First-principles data

compound	symmetry	method	result
HfWN2	P-6m2	PBEsol	cell volume V (Z = 1) 42.51 Å³
Hf3Pt3Ge2C	I-4m2	rev-vdW-DF2	unit cell volume 332.2 Å³; number of atoms in the cell 18